| compound | symmetry | method | result |
|---|---|---|---|
| Si2GeSn | P3m1 | r²SCAN+SOC | cell volume V 193.5 Å³; number of atoms in the cell 8; volume per atom 24.18 Å³ |
| Y2Sr3P4 | I4/mmm | DFT (r2SCAN) | unit-cell volume (Z = 2) 487.8 Å³ |
| Al2GaInN4 | Aem2 | DFT (r2SCAN) | cell volume V 377.4 Å³; number of formula units Z 4 |
| Ca2ScTe3 | P63/mcm | DFT (PBE) | cell volume (Z = 2) 363.8 Å³ |
| Ni2RhMo7 | P3m1 | DFT (PBEsol) | unit cell volume (10 atoms) 143.2 Å³ |
| B2 GaRh | Pm-3m | HSE12s | volume of the unit cell 26.73 Å³; number of atoms in the cell 2 |
| Au2PdY | Pmmn | DFT (r2SCAN) | volume of the conventional unit cell (Z = 2) 150.5 Å³ |
| CuTi2ZrN | P4/mmm | vdW-DF3-opt2 | volume of the conventional unit cell 72.54 Å³; number of atoms in the cell 5 |